1. Pd6Ni (C2/m): PBEsol+DMFT electronic specific-heat coefficient γ 42.546 mJ/(mol K²)